First-principles data

Q: What does HSE give for LiRuP2O6 [R3] (remark: doubtful: it relaxed to a cell whose proportions differ from the given one's by over 8%)?
A: The conventional cell volume (hexagonal axes, 30 atoms) is 605.9 Å³.

Task: estimate the r²SCAN result for HfW2O8 [C2/m].
Answer: conventional cell volume 345.4 Å³ and number of atoms in the cell 22

Q: What does r2SCANh give for AlLaNaF7 [P21, No. 4]?
A: The conventional cell volume is 256.2 Å³, the number of atoms in the cell is 20 and the volume per atom is 12.81 Å³.

Q: What does GGA-PBEsol give for NbZrN2 [Pmm2, No. 25]?
A: The conventional cell volume is 45.26 Å³ and the number of atoms in the cell is 4.

Task: estimate the r²SCAN result for Co3Hf [R-3m, No. 166].
Answer: conventional cell volume (hexagonal axes) 462.0 Å³ and number of formula units Z 9

Q: What does r²SCAN give for In5NP3As [R3m, No. 160]?
A: The conventional cell volume (hexagonal axes, 30 atoms) is 723.9 Å³.

Q: What does r2SCAN+rVV10 give for HfPa2Na2Se6 [C2/m, No. 12]?
A: The conventional cell volume is 578.2 Å³ and the number of formula units Z is 2.

Q: What does r2SCAN+D3(BJ) give for PbGa2Br6 [R3, No. 146]?
A: The conventional cell volume (hexagonal axes) is 899.3 Å³, the number of formula units Z is 3 and the volume per atom is 33.31 Å³.

Q: What does PET-OMat-S (machine-learned potential) give for Nb2CN [R-3m, No. 166]?
A: The conventional cell volume (hexagonal axes) is 135.9 Å³ and the number of formula units Z is 3.

Task: estimate the RPBE result for Li3As (lithium arsenide) [P63/mmc, No. 194].
Answer: conventional cell volume 135.7 Å³ and number of formula units Z 2

Q: What does BLYP give for rutile CrO2 [P42/mnm]?
A: The conventional cell volume is 59.40 Å³, the number of atoms in the cell is 6 and the volume per atom is 9.900 Å³.

Task: estimate the GGA-PBEsol result for ZrTiCu [P4/nmm].
Answer: conventional cell volume (Z = 2) 100.0 Å³

Task: estimate the r²SCAN result for CuLa3O2S3 [Pnma, No. 62].
Answer: conventional cell volume 695.9 Å³ and number of formula units Z 4

Task: estimate the PET-OMat-S (machine-learned potential) result for CdLi2I4 [P-42m, No. 111].
Answer: conventional cell volume 269.8 Å³, number of atoms in the cell 7 and volume per atom 38.54 Å³

Task: estimate the TM result for Rh3MgB [Amm2, No. 38].
Answer: conventional cell volume 131.3 Å³ and number of formula units Z 2

Q: What does r²SCAN give for InMg5 [Amm2, No. 38]?
A: The conventional cell volume is 271.1 Å³ and the number of atoms in the cell is 12.

Q: What does GFN1-xTB (tight binding) give for Ge5Si [I-4m2, No. 119]?
A: The conventional cell volume is 287.3 Å³ and the number of atoms in the cell is 12.